crystal & symmetry & system & theory & result & experimental value \\
\hline
V2S3 & P21/c, #14 & - & r²SCAN & energy above the convex hull 18 meV per atom; atomisation energy per atom 4.86 eV/atom; density of states at the Fermi energy 0.26 per eV per atom; band value of the electronic specific heat coefficient 3.00 mJ/(mol K²); ρ_calc 3.82 g/cm^3 & V2S3 (phase not stated): density 4.7 g/cm³ (288 to 298 K) \\
BiPtSr2N & P4/mmm, #123 & - & r²SCAN+rVV10 & energy above the convex hull 55 meV per atom; atomisation energy per atom 4.33 eV/atom; density of states at the Fermi energy 0.26 per eV per atom; band value of the electronic specific heat coefficient 3.05 mJ/(mol K²); ρ_calc 7.97 g/cm^3; formation enthalpy with spin-orbit coupling -0.853 eV/atom & - \\
CoMn2V & Fm-3m, #225 & - & PBEsol+DMFT & γ_el 157.32 mJ/(mol K²) & - \\
La2Bi & I4/mmm & - & r²SCAN+rVV10 & C_v(50 K) 47.4 J/(mol K); C_v(100 K) 66.0 J/(mol K); C_v(200 K) 72.6 J/(mol K); C_v(298 K) 73.8 J/(mol K); C_v(600 K) 74.7 J/(mol K); C_v(1000 K) 74.7 J/(mol K) & - \\
SnSc3N & Cmmm, #65 & - & r²SCAN & energy above the convex hull 35 meV per atom; atomisation energy per atom 5.28 eV/atom; density of states at the Fermi energy 0.48 per eV per atom; band value of the electronic specific heat coefficient 5.70 mJ/(mol K²); ρ_calc 4.94 g/cm^3; formation enthalpy with spin-orbit coupling -1.259 eV/atom & - \\
CsTlPdF6 & Imma & - & r²SCAN & energy above the convex hull 86 meV per atom; atomisation energy per atom 3.36 eV/atom; density of states at the Fermi energy 0.18 per eV per atom; band value of the electronic specific heat coefficient 3.87 mJ/(mol K²); ρ_calc 5.50 g/cm^3; formation enthalpy with spin-orbit coupling -1.991 eV/atom & - \\
Sn2Rh3Mg2 & R3m, #160 & - & r²SCAN & energy above the convex hull 0.0 meV per atom; atomisation energy per atom 4.36 eV/atom; density of states at the Fermi energy 0.54 per eV per atom; band value of the electronic specific heat coefficient 8.82 mJ/(mol K²); ρ_calc 8.12 g/cm^3; formation enthalpy with spin-orbit coupling -0.600 eV/atom & - \\
monoclinic Co3Se4 & - & double counting: fixed, bands: pbesol, kelvin: 600 & PBEsol+DMFT at 600 K with a fixed double counting & magnetic-ion contribution to the states at the poorer edge of the DMFT gap (0 if there is no gap or a wide band sets it) 0.00 %; electronic heat capacity coefficient by DMFT 14.28 mJ/(mol K²) & - \\
Ca2Ni12P7 & P-6 & - & r²SCAN & energy above the convex hull 17 meV per atom; atomisation energy per atom 4.70 eV/atom; density of states at the Fermi energy 0.70 per eV per atom; band value of the electronic specific heat coefficient 34.4 mJ/(mol K²); ρ_calc 6.48 g/cm^3 & - \\
PtTiBa2O6 & Fm-3m, #225 & - & PET-OMAD-S (machine-learned potential) & lowest zone-center optical phonon frequency (negative if imaginary) 127.8 cm⁻¹; average linear CTE at 300 K 10.56 ppm/°C; overall Grueneisen parameter (T = 300 K) 2.073; isobaric heat capacity C_p at T = 300 K 207.8 J/(mol K); S_298.15 223.1 J/(mol K) & - \\
Ta4TiS10 & R3m, #160 & - & r²SCAN+rVV10 & energy above the convex hull 36 meV per atom; atomisation energy per atom 5.84 eV/atom; density of states at the Fermi energy 0.55 per eV per atom; band value of the electronic specific heat coefficient 19.5 mJ/(mol K²); ρ_calc 6.17 g/cm^3; formation enthalpy with spin-orbit coupling -1.233 eV/atom & Ti0.2Ta0.8S2 (alloy): Sommerfeld coefficient 0.999 mJ/(mol K²) (powder, linear fit; points deviate upward at low T, low-temperature heat capacity) \\
InSnNi2 & P4/mmm, #123 & - & PBEsol+DMFT & γ_el 3.020 mJ/(mol K²) & - \\
GaCo4Sc5 & P4/mmm, #123 & ε_[100] = +1.6%, uniaxial & PBEsol+DMFT & γ_el 19.50 mJ/(mol K²) & - \\
α-NaAlO2 & R-3m & - & r²SCAN & vibrational entropy S_vib at T = 50 K 0.8 J/(mol K); vibrational entropy S_vib at T = 100 K 6.8 J/(mol K); vibrational entropy S_vib at T = 200 K 30.4 J/(mol K); vibrational entropy S_vib at T = 298 K 55.2 J/(mol K); vibrational entropy S_vib at T = 600 K 113.2 J/(mol K); vibrational entropy S_vib at T = 1000 K 161.2 J/(mol K) & NaAlO2 (Pna21): standard entropy 70.7 J/(mol K) (298 K) \\
AgGa6Al5 & C2/m & - & r²SCAN & energy above the convex hull 117 meV per atom; atomisation energy per atom 3.05 eV/atom; density of states at the Fermi energy 0.32 per eV per atom; band value of the electronic specific heat coefficient 9.0 mJ/(mol K²); ρ_calc 5.27 g/cm^3 & - \\
AlMn2B2 MAB phase & - & - & PBEsol+DMFT & γ_el 20.065 mJ/(mol K²) & - \\
FeSn2 with 4/8 substitution of Fe atoms by Ag & - & - & r²SCAN & relative volume change upon formation from the pure elements -6.63 %; ΔH_f 0.0486 eV/atom; ΔE vs. competing phases 0.052 eV/atom & - \\
In2ZnY & P4/mmm, #123 & - & r²SCAN & energy above the convex hull 45 meV per atom; atomisation energy per atom 3.06 eV/atom; density of states at the Fermi energy 0.29 per eV per atom; band value of the electronic specific heat coefficient 2.76 mJ/(mol K²); ρ_calc 7.13 g/cm^3 & - \\
AgPd12B4 & Im-3, #204 & - & r²SCAN & energy above the convex hull 58 meV per atom; atomisation energy per atom 4.71 eV/atom; density of states at the Fermi energy 0.40 per eV per atom; band value of the electronic specific heat coefficient 16.0 mJ/(mol K²); ρ_calc 10.07 g/cm^3 & - \\
MgIr6Si4 & P-6m2 & - & r²SCAN & energy above the convex hull 9 meV per atom; atomisation energy per atom 6.42 eV/atom; density of states at the Fermi energy 0.28 per eV per atom; band value of the electronic specific heat coefficient 7.2 mJ/(mol K²); ρ_calc 13.56 g/cm^3; formation enthalpy with spin-orbit coupling -0.657 eV/atom & - \\
CaSc2Ga6 & Immm & - & r²SCAN & energy above the convex hull 48 meV per atom; atomisation energy per atom 3.59 eV/atom; density of states at the Fermi energy 0.23 per eV per atom; band value of the electronic specific heat coefficient 4.86 mJ/(mol K²); ρ_calc 4.99 g/cm^3 & - \\
Ga2NiRh3 & P-3m1, #164 & - & PBEsol+DMFT & γ_el 27.036 mJ/(mol K²) & - \\
Pt3Ge & Imma & - & r²SCAN & energy above the convex hull 9 meV per atom; atomisation energy per atom 5.54 eV/atom; density of states at the Fermi energy 0.19 per eV per atom; band value of the electronic specific heat coefficient 1.76 mJ/(mol K²); ρ_calc 17.79 g/cm^3; formation enthalpy with spin-orbit coupling -0.276 eV/atom & - \\
hexagonal NiMnGe & P63/mmc, #194 & - & r²SCAN & energy above the convex hull 39 meV per atom; atomisation energy per atom 4.21 eV/atom; density of states at the Fermi energy 0.31 per eV per atom; band value of the electronic specific heat coefficient 2.16 mJ/(mol K²); ρ_calc 7.89 g/cm^3 & - \\